derived from G0W0 from HSE06 predicts that Na₁₄LaTcSi₄O₂₀ in I-4 (start: HSE06) has an E_g(G0W0) − E_g(HSE06) of 2.25 eV.
derived from G0W0 from HSE06 predicts that Sr₂CdO₃ in P-3m1 has an E_g(G0W0) − E_g(HSE06) of 0.80 eV.
derived from G0W0 from HSE06 predicts that Rb₂W₂O₇ in P2₁/c has an E_g(G0W0) − E_g(HSE06) of 0.89 eV.